First-principles data

compound & space group & functional & remark & result \\
\hline
YPd2Ga & Fm-3m & DFT-r2SCAN & - & unit cell volume 284.9 Å³; number of formula units Z 4 \\
WAg₂Ni & Pmmm, no. 47 & DFT-PBEsol & - & cell volume (4 atoms) 58.96 Å³ \\
RhPt₃ & Pm3̄m, no. 221 & DFT-PBEsol & - & unit cell volume (4 atoms) 58.59 Å³ \\
CrFe₂Co & I4̄m2, no. 119 & BEEF-vdW & doubtful & unit cell volume 91.96 Å³; number of formula units Z 2 \\
MgIn₂ZnSn₂ & Ibam, no. 72 & DFT-r2SCAN & - & cell volume V 590.3 Å³; number of formula units Z 4 \\
BaIrAl₄Si₂ & P4/mmm, no. 123 & DFT-PBE & - & conventional cell volume 154.8 Å³; number of formula units Z 1 \\
KMgSbBr₄Cl₂ & C2, no. 5 & ωB97X & - & unit-cell volume 589.4 Å³; number of atoms in the cell 18 \\
Nb₃AsP₂ & Cm, no. 8 & DFT-PBE & - & cell volume V 396.7 Å³; number of atoms in the cell 24; volume per atom 16.53 Å³ \\
AuGaTe₂ & I4/mcm, no. 140 & DFT-PBEsol & - & unit cell volume 371.3 Å³; number of formula units Z 4; volume per atom 23.20 Å³ \\
B1 magnesium telluride & - & DFT-PBEsol & - & volume of the unit cell (Z = 4) 206.0 Å³ \\
SnTe₅ & P2/m, no. 10 & r2SCAN+rVV10 & - & cell volume V (6 atoms) 193.0 Å³ \\
milotaite (PdSbSe) & - & DFT-r2SCAN & - & unit-cell volume (12 atoms) 260.8 Å³; volume per atom 21.73 Å³ \\
(C4H6O2N2)(C4H4O4) & P-1 & r2SCAN+rVV10 & - & unit cell volume (Z = 1) 224.4 Å³ \\
Mg₂In₂O₅ & R3m, no. 160 & PBEsol+D3(BJ) & - & cell volume V (hexagonal axes) 351.1 Å³; number of formula units Z 3 \\
HfZr3B4 & Cm & r2SCAN+SOC & - & conventional cell volume 214.2 Å³; number of formula units Z 2 \\
Sr3Ga2O6 & I4/mmm & r2SCAN0 & - & unit-cell volume 293.7 Å³; number of atoms in the cell 22 \\